Hf2AgTe (P4/nmm) by r²SCAN → magnetic moment 0.00 μB/formula unit
hexagonal Nb₃GaC₂ (No. 194) by r²SCAN → total moment μ_tot 0.00 μB per formula unit
tetragonal KTiF₅ (No. 83) by r²SCAN → magnetic moment 0.00 μB/formula unit
orthorhombic Zr₂NbH₆ (No. 71) by r²SCAN → total magnetic moment per formula unit 0.00 μB
rhombohedral NbIn₃Sn (No. 166) by r2SCAN+rVV10 → magnetic moment 0.00 μB per formula unit
rhombohedral Ca₄Ru₃SbO₁₄ (No. 166) by r²SCAN → net moment per formula unit 0.00 μB
tetragonal Bi₂ZnVO₆ (No. 99) by r2SCAN+U → net moment 0.00 μB/formula unit
orthorhombic Mn₂TaN₃ (No. 36) by r²SCAN → net magnetic moment 0.00 μB per formula unit
rhombohedral LuCd₂TaO₆ (No. 146) by r2SCANh → total magnetic moment per formula unit 0.00 μB
orthorhombic MnFe₆B₂ (No. 71) by r²SCAN → net moment 17.76 μB/formula unit
rhombohedral LuCo (No. 166) by r²SCAN (remark: another spin order may be lower) → magnetic moment 0.95 μB per formula unit
Cs2NiF4 (P4/mmm) by r2SCAN+U → total spin moment 0.00 μB/formula unit
trigonal WVSe₂Te₂ (No. 156) by SCAN+rVV10 (remark: another spin order may be lower) → total spin moment 0.96 μB/formula unit
trigonal Ag₃In₂ (No. 164) by r²SCAN → magnetic moment 0.00 μB per formula unit
tetragonal zirconium(IV) fluoride (No. 121) by r²SCAN → net magnetic moment 0.00 μB per formula unit
tetragonal Hf₂(CN₂)F₆ (No. 132) by r2SCANh → total spin moment 0.00 μB per formula unit
tetragonal CuInAsO₅ (No. 129) by r2SCAN+rVV10 (remark: the magnetic order is undecided) → net magnetic moment 1.00 μB/formula unit
hexagonal MgZn₅O₆ (No. 185) by HSE06 → total spin moment 0.00 μB per formula unit
orthorhombic MgCoIn (No. 47) by r²SCAN → total spin moment 0.00 μB/formula unit
rhombohedral Cr₄Si₃F₂₄ (No. 148) by r2SCAN+U → magnetic moment per formula unit 6.00 μB
hexagonal VSeS (No. 187) by HSE03 (remark: another spin order may be lower) → total moment μ_tot 1.00 μB per formula unit
Sr2HgSbO6 (C2/m) by r2SCAN+rVV10 (remark: the magnetic order is undecided) → magnetic moment per formula unit 0.00 μB
monoclinic Ba₂UNpS₆ (No. 14) by r2SCAN+rVV10 → magnetic moment 5.0 μB per formula unit
hexagonal Na₅Li(O₂)₃ (No. 187) by r²SCAN → total spin moment 0.00 μB per formula unit